According to vdW-DF-C09, NbRuIrCo (Pmmm) has a volume of the conventional unit cell (4 atoms) of 54.50 Å³.
At the MEAM (force field) level, Mn5Co (P-62m) shows a volume of the conventional unit cell of 72.43 Å³ and a number of formula units Z of 1.
According to HSE06, KAuCdS2 (P2/c) has a volume of the conventional unit cell of 271.1 Å³ and a number of formula units Z of 2.
According to r²SCAN+SOC, In2Te (R-3m) has a volume of the conventional unit cell (hexagonal axes) of 561.3 Å³, a number of formula units Z of 6 and a volume per atom of 31.19 Å³.
At the r²SCAN+rVV10 level, CaYS2 (R-3m) shows a volume of the conventional unit cell (hexagonal axes) of 259.6 Å³ and a number of atoms in the cell of 12.
According to SCAN, MgIrAgIn (F-43m) has a volume of the conventional unit cell of 267.1 Å³, a number of atoms in the cell of 16 and a volume per atom of 16.69 Å³.
At the PBEsol level, Mg2CdCu3O6 (R32) shows a volume of the conventional unit cell (hexagonal axes, 36 atoms) of 412.9 Å³.
According to r2SCAN, AuCrS2 (R-3m) has a volume of the conventional unit cell (hexagonal axes) of 231.4 Å³ and a number of atoms in the cell of 12.
According to r2SCAN, Ir2PtZn4 (Cmmm) has a volume of the conventional unit cell (14 atoms) of 210.0 Å³.
According to PET-OMat-S+D3(BJ) (machine-learned potential), Hf3SeS5 (P31m) has a volume of the conventional unit cell of 198.9 Å³ and a number of formula units Z of 1.
According to r2SCAN, berndtite (tin disulfide) (P-3m1) has a volume of the conventional unit cell of 73.32 Å³, a number of formula units Z of 1 and a volume per atom of 24.44 Å³.
At the HSEsol level, Cd2SeS (P3m1) shows a volume of the conventional unit cell of 105.0 Å³ and a number of formula units Z of 1.
According to r²SCAN+rVV10, OsCl4F2 (P-1) has a volume of the conventional unit cell of 140.5 Å³, a number of formula units Z of 1 and a volume per atom of 20.07 Å³.
According to r2SCAN, Ra3Ba2Zr3O11 (P4/mmm) has a volume of the conventional unit cell of 320.7 Å³ and a number of formula units Z of 1.
According to PET-OMat-S (machine-learned potential), AgSbTe (C2/m) has a volume of the conventional unit cell of 354.1 Å³ and a number of formula units Z of 4.
According to PBEsol, Mn4GaSn (Cmmm) has a volume of the conventional unit cell of 149.6 Å³ and a number of formula units Z of 2.
According to r2SCAN, Sc7Cu2Te2 (Imm2) has a volume of the conventional unit cell of 486.2 Å³ and a number of atoms in the cell of 22.
At the vdW-DF-cx level, GdNi (Cmcm) shows a volume of the conventional unit cell of 157.0 Å³, a number of formula units Z of 4 and a volume per atom of 19.62 Å³.
At the r2SCAN level, LiBe3AlO5 (P63mc) shows a volume of the conventional unit cell (20 atoms) of 146.8 Å³ and a volume per atom of 7.340 Å³.
At the r2SCAN level, Er11Au3 (P21/m) shows a volume of the conventional unit cell (Z = 2) of 755.7 Å³.
According to r2SCAN, RbK5Si6B18 (P-3m1) has a volume of the conventional unit cell of 783.6 Å³ and a number of formula units Z of 2.
According to r2SCAN, Nb2CN (R-3m) has a volume of the conventional unit cell (hexagonal axes, Z = 3) of 132.8 Å³.
According to r2SCAN, potassium permanganate (Pnma) has a volume of the conventional unit cell (Z = 4) of 375.8 Å³.
According to MACE-MPA-0 (machine-learned potential), thallium monotelluride (I4/mcm) has a volume of the conventional unit cell (Z = 8) of 571.1 Å³ and a volume per atom of 35.69 Å³.